Computed values

Calculations on Cs2TlCrF6 (Fm-3m) with r²SCAN+U yield an average electron effective mass of 9.50 mₑ.
Calculations on a N-on-O substitution in cubic perovskite SrSiO3 with r²SCAN with HSE06 band edges yield a zero-phonon line energy E_ZPL for capture of an electron by the defect with charge 0 of 2.54 eV, a Franck-Condon shift dFC for capture of an electron by a center of charge 0 of 1.27 eV, a mean phonon energy of the q → q − 1 electron-capture transition with q = 0 of 77 meV, a lower bound on the Huang–Rhys factor S for electron capture in charge state 0 of 16.5, a classical electron capture barrier ΔEb (initial charge 0) of 0.31 eV and a vertical emission energy for radiative electron capture by the 0 state of 1.26 eV.